r2SCAN shifted to the HSE06 gap gives Rb$_{3}$Na(CO$_{3}$)$_{2}$ (space group P-3m1) a n$_{⊥c}$ (λ = 589 nm) of 1.59 and a RI at 589 nm (along c) of 1.48.
r2SCAN+rVV10 shifted to the HSE06 gap gives monoclinic Br₂I₄K₂Th (space group C2/m) a 589 nm refractive index along an indicatrix axis inclined at 24° to a of 1.94, a RI at 589 nm (12° from the c axis) of 2.02 and a refractive index along the b axis at 589 nm of 2.02.